[GGA-PBE] LiB4Ge (Pmmm): volume of the conventional unit cell = 57.33 Å³, number of formula units Z = 1, volume per atom = 9.555 Å³
[r²SCAN] WMn3B4 (Pm): volume of the conventional unit cell (Z = 1) = 72.48 Å³
[GGA-PBEsol] NaLiTa2O6 (R3): volume of the conventional unit cell (hexagonal axes) = 339.5 Å³, number of atoms in the cell = 30
[PET-OMat-S (machine-learned potential)] CoRuNi2Si4 (P4mm): volume of the conventional unit cell (8 atoms) = 95.85 Å³
[PET-OMat-S (machine-learned potential)] Mg2ZnCdTeSe3 (Cm): volume of the conventional unit cell = 912.0 Å³, number of atoms in the cell = 32
[SevenNet-0 (machine-learned potential)] AgCu7 (P4/mmm): volume of the conventional unit cell (Z = 1) = 100.8 Å³
[rev-vdW-DF2] MoTe2 (P21/m): volume of the conventional unit cell (12 atoms) = 306.2 Å³
[GGA-PBEsol] LiTl2TiCl6 (P-3m1): volume of the conventional unit cell (Z = 1) = 244.0 Å³
[GGA-PBEsol] BaCaSn2O6 (P4/mmm): volume of the conventional unit cell = 135.6 Å³, number of formula units Z = 1, volume per atom = 13.56 Å³
[GGA-PBEsol] PbHgSTe (P4/mmm): volume of the conventional unit cell = 107.7 Å³, number of atoms in the cell = 4, volume per atom = 26.93 Å³
[r2SCAN+rVV10] Cs2InSbI6 (R-3): volume of the conventional unit cell (hexagonal axes, 30 atoms) = 1377 Å³
[SCAN+rVV10] Ca2SnF8 (C2/m): volume of the conventional unit cell = 300.1 Å³, number of formula units Z = 2, volume per atom = 13.64 Å³
[r²SCAN] Zr5InPb3 (P6_3/mcm): volume of the conventional unit cell (18 atoms) = 413.1 Å³, volume per atom = 22.95 Å³
[r²SCAN] Y3Ag3Ga8 (Immm): volume of the conventional unit cell (Z = 2) = 525.8 Å³
[GGA-PBE] fluorite TiO2 (Fm-3m): volume of the conventional unit cell = 113.2 Å³, number of atoms in the cell = 12, volume per atom = 9.437 Å³
[GGA-PBEsol] ScHfZr6 (Amm2): volume of the conventional unit cell (Z = 2) = 358.0 Å³, volume per atom = 22.37 Å³
[vdW-DF2] BaCdOPo (P6_3mc): volume of the conventional unit cell (Z = 2) = 261.0 Å³
[r²SCAN] InV2O5 (Cmcm): volume of the conventional unit cell (32 atoms) = 386.2 Å³
[sX-LDA] half-Heusler ScPtSb: volume of the conventional unit cell (12 atoms) = 245.0 Å³
[r²SCAN] LaCrTeO6 (P-31c): volume of the conventional unit cell = 241.2 Å³, number of formula units Z = 2, volume per atom = 13.40 Å³
[Stillinger-Weber (force field)] HgZnS2 (P6_3mc): volume of the conventional unit cell (8 atoms) = 178.5 Å³
[SevenNet-l3i5+D3(BJ) (machine-learned potential)] Ag2HfCl6 (P-31m): volume of the conventional unit cell = 226.1 Å³, number of formula units Z = 1
[r2SCAN+U+rVV10] rhombohedral perovskite LaNiO3: volume of the conventional unit cell (hexagonal axes, Z = 6) = 337.8 Å³
[r²SCAN] BaPdCuSi (R3m): volume of the conventional unit cell (hexagonal axes) = 265.8 Å³, number of formula units Z = 3
[CHGNet 0.3.0+D3(BJ) (machine-learned potential)] Sc3In2AlN6 (P3m1): volume of the conventional unit cell (Z = 1) = 133.5 Å³, volume per atom = 11.13 Å³
[GGA-PBEsol] BeCdSe2 (C2): volume of the conventional unit cell (8 atoms) = 175.6 Å³, volume per atom = 21.95 Å³
[r²SCAN] ScMgAg (Pnma): volume of the conventional unit cell (12 atoms) = 243.5 Å³
[PET-OMAD-S (machine-learned potential)] V4N3 (I4/mmm): volume of the conventional unit cell = 129.2 Å³, number of formula units Z = 2, volume per atom = 9.229 Å³
[r²SCAN] In3GaSb4 (I-42m): volume of the conventional unit cell (32 atoms) = 1073 Å³
[r²SCAN] NbAuZn (P4/nmm): volume of the conventional unit cell (6 atoms) = 98.70 Å³
[r2SCAN+rVV10] Sr2ZnBeF8 (I-4): volume of the conventional unit cell (24 atoms) = 319.4 Å³, volume per atom = 13.31 Å³
[PET-OMAD-S (machine-learned potential)] ZnHgTe2 (Cm): volume of the conventional unit cell = 500.2 Å³, number of formula units Z = 4